Simulation summary

a Ba2LaAlTe5(100) slab (Cmc21) (terminated by half a layer of Ba2LaAlTe5, with Ba2LaAlTe5 beneath, from the bulk band edges) was studied in r2SCAN+rVV10, where its surface ionization energy equals 4.70 eV.
UMnAsN (P4/nmm) was studied in r²SCAN, where its U spin moment magnitude (with SOC) equals 1.41 μB and its Mn spin moment magnitude (with SOC) equals 3.72 μB.